First-principles data

Within r²SCAN+rVV10 with HSE06 band edges, Te on Zn's site in CdZnTe2 (I-42d) is found to have a (2-/-) charge transition level above the VBM of 1.40 eV and a (2-/-) charge transition level below the CBM of 0.48 eV.

Within r²SCAN with HSE06 band edges, substitutional Br on the S site (Br_S) in AgAlP₂S₆ (Fdd2, No. 43) (site multiplicity 16, Wyckoff letter b, coordinates 0.02, 0.24, 0.5) (remark: further charges may be stable) is found to have a (-/+) charge transition level above the VBM of 1.73 eV and a (-/+) charge transition level below the CBM of 1.44 eV.

Interstitial W (Wᵢ) in Zn₂WO₄ (C2/c, No. 15) was studied in r²SCAN with HSE06 band edges (remark: further charges may be stable), where its (2+/3+) charge transition level above the VBM equals 0.30 eV and its (2+/3+) charge transition level below the CBM equals 1.57 eV.

Substitutional Cl on the O site (Cl_O) in Pb₂(SO₄)F₂ (lead fluoride sulfate) (C2/c, No. 15) (8f (0.09, 0.36, 0.29)) was studied in HSE06 hybrid DFT, where its (-/+) charge transition level above the VBM equals 2.40 eV and its (-/+) charge transition level below the CBM equals 2.66 eV.

Within r²SCAN with HSE06 band edges, substitutional Be on the B site (Be_B) in Pb₆B₁₀O₂₁ (P1̄, No. 2) (2i site at (0.44, 0.57, 0.8)) (remark: further charges may be stable) is found to have a (-/0) charge transition level above the VBM of 0.94 eV and a (-/0) charge transition level below the CBM of 3.42 eV.

Within HSE06 hybrid DFT, substitutional Pb on the Bi site (Pb_Bi) in YBiO₃ (Pnma, No. 62) (remark: further charges may be stable) is found to have a (-/+) charge transition level above the VBM of 0.77 eV and a (-/+) charge transition level below the CBM of 3.17 eV.

Substitutional Tb on the Ca site (Tb_Ca) in scheelite-type calcium molybdate was studied in r²SCAN with HSE06 band edges (remark: further charges may be stable; 4f levels left out), where its (0/+) charge transition level above the VBM equals 3.77 eV and its (0/+) charge transition level below the CBM equals 1.11 eV.

N on O's site in Mg2SiO4 (P-3m1) (site 2d at 1/3 2/3 0.73) was studied in HSE06 hybrid DFT, where its (0/+) charge transition level above the VBM equals 1.06 eV, its (0/+) charge transition level below the CBM equals 5.61 eV, its (-/0) charge transition level above the VBM equals 2.66 eV and its (-/0) charge transition level below the CBM equals 4.01 eV.

Substitutional Li on the Zn site (Li_Zn) in Mg₂ZnO₃ (Cmc2₁, No. 36) was studied in DD-RSH-CAM (remark: further charges may be stable), where its (-/0) charge transition level above the VBM equals 2.56 eV and its (-/0) charge transition level below the CBM equals 3.73 eV.

Within HSE06 hybrid DFT, substitutional Se on the O site (Se_O) in anatase titanium dioxide (I4₁/amd, No. 141) (remark: further charges may be stable) is found to have a (0/2+) charge transition level above the VBM of 2.63 eV and a (0/2+) charge transition level below the CBM of 1.04 eV.

A missing Cd atom (V_Cd) in AgCuCdSiS₄ (I4̄, No. 82) was studied in r²SCAN with HSE06 band edges (remark: further charges may be stable), where its (-/0) charge transition level above the VBM equals 0.10 eV, its (-/0) charge transition level below the CBM equals 2.02 eV, its (2-/-) charge transition level above the VBM equals 0.51 eV and its (2-/-) charge transition level below the CBM equals 1.61 eV.

Within r²SCAN+rVV10 with HSE06 band edges, a missing Se atom (V_Se) in Sb₂TeSe₂ (R3̄m, No. 166) (remark: further charges may be stable) is found to have a (0/2+) charge transition level above the VBM of 0.43 eV and a (0/2+) charge transition level below the CBM of 0.30 eV.